NbGe2(0001) covered by TaB2(10-11) was studied in r2SCAN+rVV10, where its interfacial work of separation equals 2.98 J m-2, its minimum distance across the interface d_min equals 2.25 Å and its ΔΦ (TaB2 relative to NbGe2) equals 0.17 eV.
In the lab, unstrained Na2O (Fm-3m) shows a density of 2.395 g/cm³. cubic sodium monoxide (No. 227) (under biaxial strain of -1% in the (111) plane) was studied in HSE06 hybrid DFT, where its unit-cell parameter a equals 9.899 Å, its density ρ equals 0.849 g/cm^3, its mean distance to the closest neighbouring atom equals 2.143 Å, its shortest O nearest-neighbour distance equals 2.142 Å, its longest center-to-vertex distance in the O coordination polyhedron equals 2.147 Å and its lattice strain perpendicular to the (111) planes equals 1.171 %.